Simulation summary

| compound | symmetry | theory | result |
|---|---|---|---|
| rhombohedral LiAgTa<sub>2</sub>O<sub>6</sub> | R3, #146 | MACE-MPA-0+D3(BJ) (machine-learned potential) | conventional cell volume (hexagonal axes, Z = 3) 348.2 Å³ |
| orthorhombic LuTaGe<sub>4</sub> | Amm2, #38 | PET-OMAD-S (machine-learned potential) | cell volume (12 atoms) 211.8 Å³ |
| rhombohedral K<sub>2</sub>Y<sub>2</sub>H<sub>7</sub> | R-3m, #166 | PBE | volume of the conventional unit cell (hexagonal axes) 510.5 Å³; number of atoms in the cell 33 |
| Cu2InMnSe4 | I-42m | r2SCAN | cell volume V 374.2 Å³; number of formula units Z 2; volume per atom 23.39 Å³ |
| tetragonal NiPd<sub>4</sub>InAs | P4/mmm, #123 | r2SCAN | conventional cell volume (7 atoms) 109.2 Å³; volume per atom 15.60 Å³ |
| tetragonal CsRh<sub>2</sub>As<sub>2</sub> | I4/mmm, #139 | PBE | cell volume (Z = 2) 245.1 Å³ |
| orthorhombic BaSrZr<sub>2</sub>O<sub>6</sub> | Cmmm, #65 | r2SCAN | volume of the conventional unit cell 289.4 Å³; number of formula units Z 2 |
| orthorhombic CaTaO<sub>3</sub> | Cmcm, #63 | r²SCAN+rVV10 | volume of the conventional unit cell (20 atoms) 231.0 Å³ |
| orthorhombic In<sub>2</sub>PAs | Pmc2<sub>1</sub>, #26 | r2SCAN | unit cell volume 216.7 Å³; number of atoms in the cell 8 |
| trigonal ThSiCl | P-3m1, #164 | optB86b-vdW | unit-cell volume 148.3 Å³; number of atoms in the cell 6; volume per atom 24.72 Å³ |
| inverse Heusler Mn2RhGa | F-43m | r2SCAN | cell volume 222.4 Å³; number of atoms in the cell 16 |
| ZrNiCuSi2 | I-4m2 | LDA | volume of the unit cell 133.3 Å³; number of formula units Z 2 |